Computed values

| compound | space group | system | theory | remark | result |
|---|---|---|---|---|---|
| SrIr2SnSb | P4/nmm | (100) facet, 4.4 Å thick layer | HSE06 | doubtful: it includes the strain energy of another functional's geometry | surface energy 0.9 J/m² |
| ordered Sr0.75Ca0.25Ir2 | R3m | - | r²SCAN | - | DOS at EF 0.64 per eV per atom |
| Sr9Ni7O21 | R-3c | - | r²SCAN+U | - | incompressibility 117 GPa |
| Sc6Sn2Ge | P-62m | - | r²SCAN | - | calculated band gap with SOC 0.00 eV |
| C8H10CdClN5O2S2 | P21 | - | r²SCAN+rVV10 | - | shortest N–H distance 1.01 angstrom; shortest C–H distance 1.08 angstrom; shortest C–O distance 1.26 angstrom; shortest C–N distance 1.32 angstrom; first-neighbor distance r(C–C) 1.36 angstrom; shortest C–S distance 1.72 angstrom |
| BaSrAl | I4mm | - | r²SCAN | - | bare plasma frequency ωpl 3.07 eV; root-mean-square Fermi velocity 4.72 ×10⁵ m/s; ρ0 × λ 26.7 ×10⁻¹⁶ Ω m²; smallest intraband plasma frequency 2.36 eV; largest principal plasma frequency 3.36 eV; ρλ product along the best axis 22.7 ×10⁻¹⁶ Ω m² |
| Fe7Ni5 | P4/mmm | - | r²SCAN | - | maximum on-site magnetic moment 2.95 μB; saturation magnetization 1.99 T; unsigned degree of spin polarisation at EF 58 %; energy advantage of parallel spin alignment over the best alternative arrangement 21 meV per magnetic atom |
| lead disulfide | I4/mcm | - | r²SCAN | - | Pb RMS displacement per axis at 0 K 0.044 angstrom; S RMS displacement per axis at 0 K 0.059 angstrom |
| CdPb4SSe4 | I4/m | - | PBEsol | - | calculated minimum direct energy gap 0.733 eV |
| ytterbium diiodide | P-3m1 | CB electrons | HSE06 + spin-orbit coupling | - | largest ratio of power factor to scattering time at 300 K 16 ×10¹⁰ W/(m K² s); largest ratio of power factor to scattering time at 600 K 47 ×10¹⁰ W/(m K² s); largest ratio of power factor to scattering time at 900 K 78 ×10¹⁰ W/(m K² s) |
| CdBe2O3 | P-421m | - | r²SCAN | - | magnetization M 0.0 Bohr magnetons per atom |
| U2SnN2 | I4/mmm | - | r²SCAN | - | ε2 at 0.5 eV excluding the intraband (Drude) term 17; ε2 at 0.75 eV excluding the intraband (Drude) term 19; ε2 at 1 eV excluding the intraband (Drude) term 13; ε2 at 1.25 eV excluding the intraband (Drude) term 13; ε2 at 1.5 eV excluding the intraband (Drude) term 13; ε2 at 2 eV excluding the intraband (Drude) term 18 |